DFT results

crystal	symmetry	theory	volume [Å³ per atom]
AuIrZr	Cmcm	r2SCAN meta-GGA	17.9